First-principles data

Crystal, Space group, Method, Energy above the convex hull [meV atom⁻¹], Crystal binding energy relative to isolated atoms [eV/atom], ρ [g/cm^3], E_form (SOC) [eV/atom]
La₇Te, Cmcm, r²SCAN, 36, 4.15, 6.18, -0.422